Compound	Space group	Method	Result
H3OFeAs2F13	Pnma	r²SCAN+U+rVV10	net spin moment 0.00 Bohr magnetons per atom
Au2Ag2Br3Cl5	P1	HSE06+D3(BJ)	ΔE_f -0.44 eV/atom
CaBaCO3F2	P6_3/mmc	DFT (PBEsol)	low-frequency dielectric constant 25.0
V2Ag2O7	C2/m	HSE06 hybrid DFT	ε_∞ 5.71; refr. index 2.39; birefringence Δn 0.792; below-bandgap Fresnel reflectance 0.168; electronic polarizability volume 23.6 Å³ per formula unit